DFT results

1. SrZnSi3 in I4mm: DFT-PBEsol conventional cell volume 188.5 Å³, number of atoms in the cell 10, volume per atom 18.85 Å³
2. hafnium telluride Hf3Te2 in I4/mmm, tetragonal: r²SCAN+D3(BJ) cell volume 246.8 Å³, number of atoms in the cell 10